Simulation summary

compound, space group, functional, result
ternary skutterudite Co2Sn3Se3, -, r2SCAN shifted to the HSE06 gap, n(0) 4.04; ε∞ 16.3; refractive index at a wavelength of 589 nm 5.19; Δn(λ → ∞) 0.068; Δn at 589 nm 0.231; direct absorption edge (α = 1 μm⁻¹) 1.23 eV
Na2HgThS4, P2/m, r2SCAN shifted to the HSE06 gap, n(0) 2.41; ε∞ 5.79; refractive index at a wavelength of 589 nm 2.59; Δn(λ → ∞) 0.227; Δn at 589 nm 0.298; direct absorption edge (α = 1 μm⁻¹) 2.72 eV
orthorhombic NbClF8, Pcca, r2SCAN+rVV10 shifted to the HSE06 gap, n(0) 1.61; ε∞ 2.60; refractive index at a wavelength of 589 nm 1.63; Δn(λ → ∞) 0.095; Δn at 589 nm 0.100; Abbe number Vd 43
triclinic C20H19NO4S, P1, r2SCAN+rVV10 shifted to the HSE06 gap, n(0) 1.74; ε∞ 3.02; refractive index at a wavelength of 589 nm 1.78; Δn(λ → ∞) 0.230; Δn at 589 nm 0.255; Abbe number Vd 26